Crystal & Method & Result \\
\hline
P21/c NdSe2(100) on Pm-3m BaSnO3(100) & r2SCAN+rVV10 & work of separation 1.96 J m⁻²; shortest distance across the interface 2.47 Å; interface dipole potential step ΔV 1.33 eV \\
NiSi (011) covered by LaMg (100) & r2SCAN+rVV10 & work of separation 2.92 J m⁻²; shortest distance across the interface 2.78 Å; contact potential difference V$_{CPD}$ -2.23 eV \\